{"formula": "Ge2Si", "sg": "I4/mmm", "xc": "PET-OMAD-S (machine-learned potential)", "conventional cell volume [Å³]": 102.5, "number of atoms in the cell": 6, "volume per atom [Å³]": 17.09}
{"formula": "Ag6Te2Se", "sg": "C2/m", "xc": "r²SCAN", "conventional cell volume (Z = 2) [Å³]": 424.3, "volume per atom [Å³]": 23.57}
{"formula": "ordered K1.5Rb0.5AgBi", "sg": "Pm", "xc": "GGA-PBEsol", "conventional cell volume [Å³]": 284.6, "number of atoms in the cell": 8}
{"formula": "C13H6S12", "sg": "P-1", "xc": "r2SCAN+D3(BJ)", "conventional cell volume (62 atoms) [Å³]": 921.5}
{"formula": "WPd7", "sg": "I4/mmm", "xc": "r²SCAN", "conventional cell volume (Z = 2) [Å³]": 239.5}
{"formula": "Ag4IrCu3", "sg": "C2/m", "xc": "SevenNet-0 (machine-learned potential)", "conventional cell volume [Å³]": 248.3, "number of formula units Z": 2}
{"formula": "AgBiSeS", "sg": "Pmn2_1", "xc": "r2SCAN+D4", "conventional cell volume [Å³]": 189.9, "number of formula units Z": 2, "volume per atom [Å³]": 23.74}
{"formula": "YNi3P2", "sg": "C2/m", "xc": "r²SCAN", "conventional cell volume [Å³]": 323.0, "number of formula units Z": 4}